Simulation summary

| formula | space group | system | method | result |
|---|---|---|---|---|
| alpha-BeI2 | Ibam | - | HSE06@PBE | theoretical smallest direct gap 4.998 eV |
| Mn4GeSiC2 | P-6m2 | - | r2SCAN | field gradient Vzz (Ge) -15.2 ×10²¹ V/m²; field gradient's asymmetry (Ge) 0.00; quadrupole coupling size (Ge) 72.2 MHz; highest NQR line (Ge) 12.0 MHz; field gradient Vzz (Si) -6.01 ×10²¹ V/m²; field gradient's asymmetry (Si) 0.00 |
| Sr3B2S6 | C2/c | (001)-oriented surface, terminated by S over Sr | r2SCAN | outer atoms move out from slab middle (S) 0.02 Å |
| Na3Li2AlSi2O8 | Cmce | - | r2SCAN | electron density of states mass 0.50 m_e; effective density of conduction states at 300 K 8.8e+18 per cm³; distance to the next conduction band 1.37 eV; hole mass 14 m_e; hole density of states mass 11 m_e; effective density of valence states at 300 K 9.7e+20 per cm³ |